First-principles data

## SrBi2ZrO6 (R3)
r2SCAN shifted to the HSE06 gap + SOC results
n_o(589 nm): 2.41
refractive index at 589 nm for light polarized along c: 2.32